{"formula": "Cr3Fe3GeAs2", "sg": "P-62m", "xc": "DFT (r2SCAN)", "remark": "doubtful: it relaxed to a cell whose proportions differ from the given one's by over 8%", "cell volume (9 atoms) [Å³]": 125.1}
{"formula": "B3Fe2Ni", "sg": "R32, no. 155", "xc": "DFT (PBEsol)", "cell volume (hexagonal axes) [Å³]": 146.8, "number of formula units Z": 3}
{"formula": "fluorite-type barium bromide", "xc": "DFT (r2SCAN)", "cell volume [Å³]": 460.8, "number of formula units Z": 4, "volume per atom [Å³]": 38.40}
{"formula": "zinc-blende SiGe", "sg": "F-43m", "xc": "SevenNet-0 (machine-learned potential)", "cell volume [Å³]": 175.3, "number of formula units Z": 4}
{"formula": "MnCr3Te4", "sg": "P-42m", "xc": "PET-OMat-S (machine-learned potential)", "cell volume (8 atoms) [Å³]": 244.9}
{"formula": "AlNiY", "sg": "P-62m, no. 189", "xc": "PET-OMat-S (machine-learned potential)", "cell volume [Å³]": 163.4, "number of formula units Z": 3, "volume per atom [Å³]": 18.16}
{"formula": "AsNOTh2", "sg": "P3m1, no. 156", "xc": "hybrid DFT (HSE06)", "cell volume [Å³]": 98.55, "number of formula units Z": 1}
{"formula": "C4H32N2O20P4Zn", "sg": "P-1, no. 2", "xc": "r2SCAN+rVV10", "cell volume [Å³]": 534.9, "number of atoms in the cell": 63}
{"formula": "GeO8Ti3", "sg": "C2/m, no. 12", "xc": "DFT (PBEsol)", "cell volume (Z = 2) [Å³]": 242.8}
{"formula": "CsP2V2", "sg": "I4/mmm, no. 139", "xc": "DFT (PBE)", "cell volume (10 atoms) [Å³]": 234.0}
{"formula": "YGa2Al3N6", "sg": "P3m1", "xc": "DFT (PBE)", "cell volume [Å³]": 146.1, "number of formula units Z": 1, "volume per atom [Å³]": 12.18}
{"formula": "AgSe3SrY", "sg": "C2/m, no. 12", "xc": "PET-MAD-S 1.6 (machine-learned potential)", "cell volume [Å³]": 632.4, "number of formula units Z": 4}
{"formula": "TiPtCuAl", "sg": "F-43m", "xc": "DFT (PBEsol)", "cell volume (Z = 4) [Å³]": 225.7}
{"formula": "TeV3", "sg": "I-42m, no. 121", "xc": "r2SCAN+D3(BJ)-ATM", "cell volume (32 atoms) [Å³]": 492.3}
{"formula": "GaIn2Sb3", "sg": "P3m1, no. 156", "xc": "DFT (r2SCAN)", "cell volume (6 atoms) [Å³]": 198.7}
{"formula": "CuSnSb2", "sg": "I-42d", "xc": "DFT (PBEsol)", "cell volume [Å³]": 463.5, "number of atoms in the cell": 16, "volume per atom [Å³]": 28.97}
{"formula": "CdS2Zn", "sg": "P4/mmm, no. 123", "xc": "DFT (r2SCAN)", "cell volume (4 atoms) [Å³]": 73.79}
{"formula": "AgLaO", "sg": "P4/nmm, no. 129", "xc": "SevenNet-0 (machine-learned potential)", "cell volume [Å³]": 132.6, "number of formula units Z": 2}
{"formula": "STa3", "sg": "P4/nmm, no. 129", "xc": "r2SCAN+rVV10", "cell volume [Å³]": 137.8, "number of formula units Z": 2}
{"formula": "LiF (lithium fluoride)", "sg": "P63/mmc, no. 194", "xc": "DFT (r2SCAN)", "cell volume (Z = 2) [Å³]": 33.20}
{"formula": "MnO4Rh2", "sg": "Fd-3m, no. 227", "xc": "DFT (PBEsol)", "cell volume [Å³]": 624.4, "number of atoms in the cell": 56}
{"formula": "HgK2Te2", "sg": "I4/mmm, no. 139", "xc": "r2SCAN+D3(BJ)", "cell volume (Z = 2) [Å³]": 446.8}
{"formula": "FeRuS4", "sg": "P2/m, no. 10", "xc": "SevenNet-l3i5 (machine-learned potential)", "cell volume (6 atoms) [Å³]": 86.86, "volume per atom [Å³]": 14.48}
{"formula": "Al3VO6", "sg": "R3", "xc": "DFT (r2SCAN)", "cell volume (hexagonal axes, 30 atoms) [Å³]": 267.6, "volume per atom [Å³]": 8.920}